At the r²SCAN level, CaNiSi2 [Cmmm] shows a unit cell volume of 267.3 Å³, a number of atoms in the cell of 16 and a volume per atom of 16.71 Å³.